Calculated properties

compound & symmetry & method & vib. free energy (50 K) [meV/atom] & vib. free energy (100 K) [meV/atom] & vib. free energy (200 K) [meV/atom] & vib. free energy (298 K) [meV/atom] & vib. free energy (600 K) [meV/atom] & vib. free energy (1000 K) [meV/atom] \\
\hline
MnScInF6 & P312 & r2SCAN+U & 41 & 37 & 18 & -10 & -137 & -363 \\
rhombohedral Zr$_2$Al$_4$C$_5$ & R$\bar{3}$m & DFT (r2SCAN) & 81 & 80 & 75 & 63 & -5 & -149 \\
monoclinic LiBa$_2$ReN$_4$ & P2$_1$/m & DFT (r2SCAN) & 63 & 60 & 47 & 25 & -77 & -268 \\
AuGaO2 & R-3m & DFT (r2SCAN) & 59 & 57 & 45 & 26 & -72 & -258 \\